Simulation summary

crystal	space group	system	method	remark	result	experiment
PuFeAl2	Cmcm	-	r2SCAN meta-GGA	-	bulk modulus 90 GPa	-
CaCrIrO$_6$	P-31c, No. 163	-	r²SCAN+SOC	-	orbital moments (spins along [120], Cr) -0.080 μB; orbital moments (spins along [120], O) 0.008 μB	-
Ca$_3$MgRh$_8$	R3m, No. 160	-	r2SCAN meta-GGA	-	formation energy -0.39 eV/atom	-
MAX-phase niobium gallium carbide	-	-	r2SCAN meta-GGA	-	density 7.69 g/cm³; energy above competing phases -16 meV/atom; cohesive energy 6.43 eV/atom; states at Fermi level 0.43 per eV per atom	density 7.73 g/cm³
CsKCa$_2$Sb$_2$	P4mm, No. 99	in the CsKCa$_2$Bi$_2$ lattice	WC	-	calculated band gap 1.30 eV	-
CdGaAsS	R3m, No. 160	-	r²SCAN shifted to the HSE06 gap	-	calculated onset above band gap 0.05 eV; onset of direct absorption at 10 per μm 2.40 eV; direct absorption at 589 nm 5.3 per μm; efficiency of an ideal solar cell 0.5 μm thick by direct absorption 30.3 %	-
BaY2F8	C2/m	holes	r²SCAN+SOC	The holes are so heavy that they may hop rather than move in bands, which the calculation assumes	Seebeck coefficient at 900 K (doping 1e+18 per cm³) 856 μV/K; Seebeck coefficient at 900 K (doping 1e+19 per cm³) 658 μV/K; Seebeck coefficient at 900 K (doping 1e+20 per cm³) 459 μV/K; Seebeck coefficient at 900 K (doping 1e+21 per cm³) 262 μV/K	-
GaGeAsS	P3m1	-	r²SCAN+rVV10	-	layer thickness between outermost nuclei 4.58 Å; layer strain when freed -0.3 %; layer spacing in the crystal 7.78 Å; shortest contact between layers 3.86 Å	-
HfNiSi3	Cmmm	(100) surface, 7.7 Å film	r2SCAN meta-GGA	-	work function 4.57 eV	-
NaInNpS4	Imma	-	r²SCAN+rVV10	-	mean Bader basin volume (Na) 10.0 Å³; mean Bader basin volume (In) 15.4 Å³; mean Bader basin volume (Np) 19.5 Å³; mean Bader basin volume (S) 32.7 Å³	-
monolayer BiClTe stacked on monolayer MgPSe$_3$	-	-	r²SCAN+rVV10	-	binding energy 11.32 meV/Å²; spacing 3.735 Å; interface dipole 0.04 eV	-
Hf$_2$Ti$_3$As$_2$	C2/m, No. 12	-	r2SCAN meta-GGA	-	mean Bader basin volume (Hf) 18.2 Å³; mean Bader basin volume (Ti) 13.7 Å³; mean Bader basin volume (As) 23.1 Å³	-